We ran DFT (LDA) on TaRhRu2 [P4/mmm] and found that its ΔHf is -0.3 eV per atom.